Ac2SeSBr2 (P-4m2, no. 115), biaxial ε_∥ = +1%, (001) plane by r2SCAN+D3(BJ) → minimum optical phonon frequency ω_min at the Γ point (imaginary modes negative) 55.69 cm⁻¹, average ε_∞ 4.606, mean long-wavelength refractive index 2.146, birefringence n_∥ − n_⊥ relative to the optic axis -0.106
Hf3V2In (Cmmm, no. 65) by r2SCAN meta-GGA → minimum optical phonon frequency ω_min at the Γ point (imaginary modes negative) 42.58 cm⁻¹
Sn4SSeTe2 (R3m), on the lattice of Pb4SSeTe2 by MACE-MPA-0 (machine-learned potential) → minimum optical phonon frequency ω_min at the Γ point (imaginary modes negative) 27.50 cm⁻¹
VNiGa2 (P4/mmm, no. 123) by PET-OMat-S (machine-learned potential) → minimum optical phonon frequency ω_min at the Γ point (imaginary modes negative) 130.6 cm⁻¹
BaB2HfO6 (R-3c, no. 167) by r2SCAN meta-GGA → minimum optical phonon frequency ω_min at the Γ point (imaginary modes negative) 49.11 cm⁻¹, average ε_∞ 3.196, mean long-wavelength refractive index 1.788, birefringence n_∥ − n_⊥ relative to the optic axis -0.130
BaSbH (P1, no. 1) by DFT (PBEsol) → minimum optical phonon frequency ω_min at the Γ point (imaginary modes negative) 78.41 cm⁻¹
Ba4SiGeO8 (Pmn21, no. 31), at 8 GPa by PET-OMat-S (machine-learned potential) → minimum optical phonon frequency ω_min at the Γ point (imaginary modes negative) 58.44 cm⁻¹
FeMn4 (I4/m, no. 87), with the lattice vectors of FeNi4 by SevenNet-0 (machine-learned potential) → minimum optical phonon frequency ω_min at the Γ point (imaginary modes negative) 148.7 cm⁻¹
SrAu4P2 (R-3m) by r2SCAN meta-GGA → minimum optical phonon frequency ω_min at the Γ point (imaginary modes negative) -91.12 cm⁻¹
Cd5Se3Te2 (Imm2), +1.6% biaxial strain in the (010) plane, other dimensions held by PET-OMAD-S+D3(BJ) (machine-learned potential) → minimum optical phonon frequency ω_min at the Γ point (imaginary modes negative) 27.71 cm⁻¹
VPtGe (P21/m, no. 11), ε_biax = +4.5% in the (100) plane, all other strains zero by DFT (PBEsol) → minimum optical phonon frequency ω_min at the Γ point (imaginary modes negative) 72.14 cm⁻¹
NaTbO2 (I41/amd, no. 141), biaxial ε_∥ = -1%, (001) plane by r2SCAN meta-GGA → minimum optical phonon frequency ω_min at the Γ point (imaginary modes negative) 67.83 cm⁻¹
RuGe (P6/mmm, no. 191) by HISS → minimum optical phonon frequency ω_min at the Γ point (imaginary modes negative) -164.3 cm⁻¹
Hf5Pd3 (P4/mmm) by DFT (PBEsol) → minimum optical phonon frequency ω_min at the Γ point (imaginary modes negative) 44.63 cm⁻¹
InNbO4 (Pnc2, no. 30) by DFT (PBEsol) → minimum optical phonon frequency ω_min at the Γ point (imaginary modes negative) 122.7 cm⁻¹, average ε_∞ 5.351, mean long-wavelength refractive index 2.313
NbVFe (Imma, no. 74), ε_biax = +2.4% in the (010) plane, all other strains zero by PET-OMat-S (machine-learned potential) → minimum optical phonon frequency ω_min at the Γ point (imaginary modes negative) 99.29 cm⁻¹
ScGa2AlN4 (Amm2, no. 38) by MACE-MPA-0 (machine-learned potential) → minimum optical phonon frequency ω_min at the Γ point (imaginary modes negative) 118.3 cm⁻¹
CdSnS2 (P4/mmm, no. 123), with the lattice vectors of CdPbS2 by HSE06 hybrid DFT → minimum optical phonon frequency ω_min at the Γ point (imaginary modes negative) -79.57 cm⁻¹
BrF5 (Cmc21), at 4.5 GPa by r2SCAN+D3(BJ) → minimum optical phonon frequency ω_min at the Γ point (imaginary modes negative) -61.15 cm⁻¹
YV2Ga2 (I4/mmm, no. 139), at 20 GPa by PET-OMat-S (machine-learned potential) → minimum optical phonon frequency ω_min at the Γ point (imaginary modes negative) 171.2 cm⁻¹
VZn (P21/m, no. 11) by PET-MAD-S 1.6 (machine-learned potential) → minimum optical phonon frequency ω_min at the Γ point (imaginary modes negative) 114.1 cm⁻¹
TaCo3Zn2 (P4/mmm, no. 123) by r2SCAN meta-GGA (remark: doubtful) → minimum optical phonon frequency ω_min at the Γ point (imaginary modes negative) -219.4 cm⁻¹
MgGa2S4 (P-42m, no. 111) by PBEsol+D3(BJ)-ATM → minimum optical phonon frequency ω_min at the Γ point (imaginary modes negative) 99.10 cm⁻¹, average ε_∞ 5.584, mean long-wavelength refractive index 2.363, birefringence n_∥ − n_⊥ relative to the optic axis -0.112
TiAuB (Cmcm), on the lattice of TiCuB by PET-OMAD-S (machine-learned potential) → minimum optical phonon frequency ω_min at the Γ point (imaginary modes negative) 167.6 cm⁻¹
Ag3CuIn2 (Pm), +2.25% shear strain between [001] and [010] by PET-OMat-S (machine-learned potential) → minimum optical phonon frequency ω_min at the Γ point (imaginary modes negative) 43.84 cm⁻¹
TiCu2Al (Fm-3m), +2% biaxial strain in the (110) plane by DFT (PBEsol) → minimum optical phonon frequency ω_min at the Γ point (imaginary modes negative) 123.1 cm⁻¹
moncheite (PtTe2) by DFT-LDA → minimum optical phonon frequency ω_min at the Γ point (imaginary modes negative) 103.1 cm⁻¹
KLa2F7 (Cmmm, no. 65) by DFT (PBEsol) → minimum optical phonon frequency ω_min at the Γ point (imaginary modes negative) -72.68 cm⁻¹, average ε_∞ 2.196, mean long-wavelength refractive index 1.482
Al3B4N7 (R3m, no. 160), at 5 GPa by r2SCAN meta-GGA → minimum optical phonon frequency ω_min at the Γ point (imaginary modes negative) 116.8 cm⁻¹, Tr(κ_L)/3 at 300 K 55.52 W/(m K), lattice thermal conductivity κ_⊥ (normal to c) at 300 K 57.89 W/(m K), lattice thermal conductivity parallel to c (300 K) 50.77 W/(m K), orientation-averaged phonon thermal conductivity at 300 K for isotopically pure material 57.01 W/(m K)
HgMgSe2 (Pmc21, no. 26), ε_biax = +3.6% in the (001) plane, all other strains zero by PET-OMAD-S+D3(BJ) (machine-learned potential) → minimum optical phonon frequency ω_min at the Γ point (imaginary modes negative) 18.42 cm⁻¹
GeSi6C (P3m1, no. 156), biaxial ε_∥ = +0.5%, (0001) plane by PET-MAD-S 1.6 (machine-learned potential) → minimum optical phonon frequency ω_min at the Γ point (imaginary modes negative) 83.56 cm⁻¹
Rb2PtS2 (Immm, no. 71), with the lattice vectors of K2PtS2 by r2SCAN meta-GGA → minimum optical phonon frequency ω_min at the Γ point (imaginary modes negative) 62.47 cm⁻¹, average ε_∞ 5.146, mean long-wavelength refractive index 2.268